{"compound": "ZrV2B6", "space_group": "R-3m", "method": "r2SCAN", "DOS within ~0.4 eV of EF [states/eV per atom]": 0.384}